ThGeO4 (I41/amd) by DFT-r2SCAN → cell volume (24 atoms) 345.4 Å³
B2KO6Sb (Cc) by DFT-r2SCAN → unit cell volume 492.8 Å³, number of atoms in the cell 40, volume per atom 12.32 Å³
Ca3CeKO13V3 (P-1) by r2SCAN+U → cell volume V 585.9 Å³, number of formula units Z 2
ZnO (P4/mmm) by r2SCAN+rVV10 → cell volume V (Z = 1) 27.01 Å³
CdHg3Se4 (P-43m) by OFR2 → unit cell volume (8 atoms) 231.3 Å³, volume per atom 28.91 Å³
BiNb6Sb (Pm-3) by DFT-r2SCAN → volume of the unit cell (8 atoms) 150.2 Å³, volume per atom 18.77 Å³
B2GeMgO6 (R-3) by MACE-MPA-0 (machine-learned potential) → unit cell volume (hexagonal axes, 30 atoms) 270.5 Å³, volume per atom 9.016 Å³
Pa2Se4Br (Ima2) by r2SCAN+rVV10 → unit cell volume (Z = 4) 796.3 Å³, volume per atom 28.44 Å³
MgCuSi (P4/nmm) by DFT-r2SCAN → cell volume V (Z = 2) 94.02 Å³, volume per atom 15.67 Å³
Pt2CoAl (P4/mmm) by optB86b-vdW → cell volume 54.89 Å³, number of atoms in the cell 4
NaGe2H3O5 (P1) by DFT-PBEsol → cell volume V (11 atoms) 148.7 Å³, volume per atom 13.52 Å³
Cs2Ge3Te8Zn (P212121) by vdW-DF2 → unit-cell volume 2322 Å³, number of formula units Z 4
AlGa2P3 (P3m1) by DFT-PBEsol → cell volume 121.4 Å³, number of atoms in the cell 6, volume per atom 20.23 Å³
Ni2Pd (P-3m1) by DFT-PBEsol → unit cell volume 36.06 Å³, number of atoms in the cell 3, volume per atom 12.02 Å³
Fe5Hf (F-43m) by DFT-PBEsol → unit cell volume (24 atoms) 300.3 Å³, volume per atom 12.51 Å³
CaGa3Zn (I-4m2) by DFT (LDA) → volume of the conventional unit cell (10 atoms) 180.7 Å³